YAl3N4 in Cm by evGW0 from r2SCAN → least direct gap by evGW0 4.84 eV
Y3Sn2SbTe8 in C2/m by evGW0 from r2SCAN → least direct gap by evGW0 2.10 eV
double perovskite YBa₂SbO₆ by evGW0 from r2SCAN → least direct gap by evGW0 6.69 eV
Cd2Ge2As3P in C2 by evGW0 from r2SCAN → least direct gap by evGW0 0.73 eV